DFT results

Q: What does DFT-r2SCAN give for MoV<sub>4</sub>Ta (F-43m, #216)?
A: The formation enthalpy is -0.10 eV/atom.

Task: estimate the DFT-r2SCAN result for CdLiSb (P6<sub>3</sub>mc, #186).
Answer: formation enthalpy -0.43 eV/atom

Task: estimate the DFT-r2SCAN result for Ru<sub>2</sub>Al<sub>2</sub>Cu (P2/c, #13) ((2,2) superlattice).
Answer: formation enthalpy -0.26 eV/atom

Task: estimate the DFT-r2SCAN result for MnLi<sub>5</sub>N<sub>4</sub> (Pmmn, #59).
Answer: formation enthalpy -0.59 eV/atom

Task: estimate the DFT-r2SCAN result for lead antimonate (Fd-3m, #227).
Answer: formation enthalpy -1.42 eV/atom

Q: What does vdW-DF give for Cd<sub>4</sub>Mg<sub>2</sub>Se<sub>5</sub>Te (P3m1, #156)?
A: The formation enthalpy is -0.84 eV/atom.

Task: estimate the DFT-r2SCAN result for MgSO4·H2O (C2/c).
Answer: formation enthalpy -1.80 eV/atom
When it is measured, the formation enthalpy is -1602.1 kJ/mol for MgSO4(H2O), or -1.845 eV/atom (kieserite, 298 K).

Task: estimate the DFT-r2SCAN result for CoTlTe<sub>2</sub> (P-3m1, #164).
Answer: formation enthalpy -0.17 eV/atom

Task: estimate the r2SCAN+rVV10 result for gold(III) chloride (P2<sub>1</sub>/c, #14).
Answer: formation enthalpy -0.46 eV/atom
In the lab, it shows a formation enthalpy of -118 kJ/mol, or -0.306 eV/atom (monoclinic, 298.15 K).

Q: What does DFT-HSE06 give for SnCuNiPd (I-4m2, #119) (remark: doubtful: it includes the strain energy of another functional's geometry)?
A: The formation enthalpy is -0.34 eV/atom.

Task: estimate the DFT-PBEsol result for Ca<sub>3</sub>NF<sub>3</sub> (Pm-3m, #221).
Answer: formation enthalpy -2.89 eV/atom

Task: estimate the DFT-r2SCAN result for CrGe<sub>4</sub> (Im-3m, #229).
Answer: formation enthalpy 0.28 eV/atom

Task: estimate the DFT-r2SCAN result for Zr<sub>2</sub>Si<sub>3</sub>C<sub>2</sub>Ge<sub>3</sub> (R3m, #160).
Answer: formation enthalpy 0.18 eV/atom

Task: estimate the DFT (LDA) result for Cd<sub>4</sub>PdSr (F-43m, #216) (remark: doubtful: it includes the strain energy of another functional's geometry).
Answer: formation enthalpy -0.21 eV/atom

Q: What does DFT (LDA) give for SnPt<sub>2</sub>Ti<sub>2</sub>Si (R3m, #160) (remark: doubtful: it includes the strain energy of another functional's geometry)?
A: The formation enthalpy is -0.89 eV/atom.

Q: What does r2SCAN+U give for V<sub>3</sub>NbMn<sub>2</sub>O<sub>12</sub> (C2/m, #12)?
A: The formation enthalpy is -2.45 eV/atom.

Q: What does DFT-r2SCAN give for Ag<sub>3</sub>CuAu<sub>4</sub>Sc<sub>4</sub> (I4mm, #107)?
A: The formation enthalpy is -0.60 eV/atom.

Task: estimate the DFT-r2SCAN result for Fr<sub>3</sub>AmP<sub>2</sub>O<sub>8</sub> (P-3m1, #164).
Answer: formation enthalpy -2.60 eV/atom

Q: What does r2SCAN+rVV10 give for FeMnSe<sub>2</sub> (P-4m2, #115)?
A: The formation enthalpy is -0.57 eV/atom.

Task: estimate the DFT-r2SCAN result for Mo6AgC (Cm).
Answer: formation enthalpy 0.00 eV/atom

Q: What does DFT-r2SCAN give for GaZnMg<sub>2</sub> (P2<sub>1</sub>/m, #11)?
A: The formation enthalpy is -0.13 eV/atom.

Task: estimate the DFT-r2SCAN result for ZnHg<sub>2</sub>MgSe<sub>4</sub> (I-42m, #121).
Answer: formation enthalpy -0.69 eV/atom

Q: What does DFT-r2SCAN give for AgSiP (R3m, #160)?
A: The formation enthalpy is -0.07 eV/atom.

Task: estimate the DFT-PBEsol result for InNb<sub>2</sub>B<sub>2</sub> (Cmmm, #65).
Answer: formation enthalpy -0.45 eV/atom

Q: What does DFT-r2SCAN give for Au<sub>2</sub>RbCsF<sub>8</sub> (Imm2, #44)?
A: The formation enthalpy is -1.96 eV/atom.

Q: What does r2SCAN+rVV10 give for C<sub>16</sub>H<sub>12</sub>N<sub>2</sub>NiO<sub>5</sub> (P-1, #2)?
A: The formation enthalpy is -0.31 eV/atom.

Q: What does DFT-PBEsol give for Pt<sub>2</sub>USi<sub>2</sub> (I4/mmm, #139)?
A: The formation enthalpy is -0.71 eV/atom.

Q: What does DFT-r2SCAN give for WMn<sub>3</sub>N<sub>4</sub> (P-43m, #215)?
A: The formation enthalpy is -0.63 eV/atom.

Q: What does DFT-r2SCAN give for Mo<sub>2</sub>ScN<sub>3</sub> (P1, #1) (spin-paired calculation)?
A: The formation enthalpy is -1.03 eV/atom.

Q: What does vdW-DF-cx give for type-II clathrate Na<sub>3</sub>Si<sub>17</sub>?
A: The formation enthalpy is -0.01 eV/atom.

Q: What does SevenNet-l3i5+D3(BJ) (machine-learned potential) give for YbOBr (P4/nmm)?
A: The formation enthalpy is -2.18 eV/atom.

Q: What does DFT (LDA) give for AgSbH<sub>4</sub>F<sub>2</sub> (I4/mmm, #139) (remark: doubtful: it includes the strain energy of another functional's geometry)?
A: The formation enthalpy is -0.51 eV/atom.